DFT results

As vacancy in Sr3As4 (Fdd2) (site 16b at 0.09 0.33 0.48) was studied in HSE06 (remark: further charges may be stable), where its E(1+/0) - E_VBM equals 1.12 eV and its E_CBM - E(1+/0) equals 0.03 eV. Within r2SCAN, orthorhombic Na3VOS3 (Pnma) is found to have a theoretical E_g of 2.12 eV. tetragonal VFe3Ir12 (P4/mmm) was studied in r2SCAN, where its 3d-projected electron count per V site in the occupied bands equals 3.8, its E_F-referenced center of mass of the occupied V 3d partial DOS equals -2.65 eV, its 3d-projected electron count per Fe site in the occupied bands equals 6.5, its E_F-referenced center of mass of the occupied Fe 3d partial DOS equals -3.58 eV, its 5d-projected electron count per Ir site in the occupied bands equals 7.9 and its E_F-referenced center of mass of the occupied Ir 5d partial DOS equals -3.55 eV. orthorhombic Ca2Ir2Ge (Immm) was studied in r2SCAN, where its B_0 equals 106 GPa. tetragonal La3YMn4Si4 (P4mm) was studied in r2SCAN, where its B_0 equals 66 GPa. Within r2SCAN, CrFe3Ni12 (P4/mmm) is found to have a Fermi-level DOS projected onto Cr 3d orbitals (per eV per Cr atom) of 2.28, a Fermi-level DOS projected onto Fe 3d orbitals (per eV per Fe atom) of 0.20 and a Fermi-level DOS projected onto Ni 3d orbitals (per eV per Ni atom) of 0.60. CrB-type tungsten monoboride (+1.2% uniaxial strain parallel to [010]) was studied in PBEsol, where its lowest Γ-point phonon frequency excluding acoustic modes (imaginary reported as negative) equals 147.0 cm-1. Within HSE06, rhombohedral RbSmSe2 (R-3m) (remark: 4f levels left out) is found to have a theoretical lowest direct bandgap of 3.35 eV. a (11-20)-oriented rhombohedral BaLaNO surface (R3m) (thickness t = 9.4 Å) was studied in TM, where its surface electron affinity equals 1.40 eV. cubic K4NaNp3O12 (Im-3m) was studied in r2SCAN, where its bulk modulus divided by modulus of rigidity equals 1.93, its speed of sound (longitudinal) equals 4.92 km/s, its transverse elastic wave velocity v_t equals 2.72 km/s, its v_m equals 3.03 km/s, its Debye temperature T_D equals 361 K and its minimum lattice thermal conductivity κ_min equals 0.92 W/(m·K). triclinic GdAg24Al7F48 (P-1) was studied in r2SCAN, where its calculated density equals 6.02 g/cc, its ΔE vs. competing phases equals 12 meV per atom and its crystal binding energy relative to isolated atoms equals 4.03 eV/atom. La2GeSi (C2/m) was studied in r2SCAN, where its C44 equals 63.9 GPa, its C55 equals 44.2 GPa, its C66 equals 44.1 GPa, its C15 equals 11.3 GPa, its C25 equals -8.0 GPa and its C35 equals -0.5 GPa. A sulfur atom occupying a selenium lattice site (S_Se) in cubic BiCoSe (P213) (at the chemical potential limit most favorable to the defect) was studied in r²SCAN with HSE06 band edges, where its formation energy (charge 0, Fermi level at VBM) equals 0.20 eV. Within r2SCAN, orthorhombic LiAu2 (Cmcm) is found to have a Fermi-level DOS projected onto Au 5d orbitals (per eV per Au atom) of 0.054. MnGeF6 (P-1) was studied in PBEsol, where its atomic volume equals 13.3 Å^3/atom. Within rSCAN, tetragonal IrPtNi3Al5 (P4mm) is found to have a D(E) averaged from about 0.2 eV below to about 0.2 eV above E_F of 0.325 states/eV per atom. Within r2SCAN, La2Pt4Sb3As (P-4m2) is found to have a worst-axis resistivity scaling figure of merit ρ_0 × λ of 60.7 ×10⁻¹⁶ Ω m². rhombohedral La8Bi3AsTe4 (R-3m) was studied in r²SCAN+rVV10, where its worst-axis resistivity scaling figure of merit ρ_0 × λ equals 27.7 ×10⁻¹⁶ Ω m². Measurements on Cu3Se2 (P-421m) find a formation enthalpy of -96.8 kJ/mol (298 K). rhombohedral Cu3Se2 (R32) was studied in SCAN+rVV10, where its ΔH_f equals -0.13 eV/atom. Within r²SCAN+rVV10, GeB31P32 (P-43m) is found to have an atomic volume of 11.8 Å^3/atom. Within r²SCAN with the RPA's correction, tetragonal HfAu3 (I4/mmm) is found to have an average E_f of a set of vacancies after RPA correction of 1.32 eV. a SrNb2O6 (010)/PbSe (110) junction was studied in r²SCAN+rVV10, where its work of separation equals 0.551 J/m², its shortest nearest-neighbor distance across the interface equals 2.62 Å and its dipole potential step across the interface equals -0.361 eV. a Pt (111)/In4Se3 (010) junction was studied in r²SCAN+rVV10, where its shortest nearest-neighbor distance across the interface equals 2.37 Å and its dipole potential step across the interface equals 1.43 eV. monoclinic La2N2Se (C2/c) was studied in HSE06 + spin-orbit coupling, where its intrinsic thermopower at 900 K equals 38 uV/K. rhombohedral Cs2AgPu3O12 (R-3m) was studied in HSE06, where its theoretical lowest direct bandgap equals 1.97 eV. tetragonal Y2MnNi3As4 (P-4m2) was studied in r2SCAN, where its Ni–As nearest-neighbor distance equals 2.33 Å, its Mn–As nearest-neighbor distance equals 2.48 Å and its Y–As nearest-neighbor distance equals 3.11 Å. Within r2SCAN, orthorhombic VAlB (Cmcm) is found to have a ΔH_f of -0.58 eV/atom. Within r2SCAN, tetragonal HfSnSb (P4/nmm) is found to have a shortest Sn–Sn distance of 2.84 Å and a Hf–Sb nearest-neighbor distance of 3.02 Å. orthorhombic FeRu3Ga12 (Amm2) (under biaxial strain of +3.6% in the (001) plane) was studied in PBEsol, where its energy relative to the unstrained structure equals 29.57 meV per atom and its mean in-plane normal stress in the tension-positive convention equals 7.366 GPa. monoclinic C16H10HgN4S4 (C2) was studied in r²SCAN+rVV10, where its electron DOS mass m_de equals 3.0 mₑ, its effective conduction band density of states (300 K) equals 1.3e+20 cm⁻³, its energy separation between the two lowest conduction bands equals 0.28 eV, its valence-band hole effective mass equals 10 mₑ, its hole density-of-states effective mass equals 8.7 mₑ and its N_V (300 K) equals 6.4e+20 cm⁻³. Within r2SCAN, CrPd3Au (C2/c) (spins ferromagnetic) is found to have a total magnetic moment per atom of 0.76 μB per atom. Within r²SCAN + spin-orbit coupling, p-type conduction in monoclinic KSbP2S6 (P21) is found to have a max. power factor/τ (Seebeck magnitude ≥ 100 μV/K, T = 300 K) of 5.0 ×10¹⁰ W/(m K² s).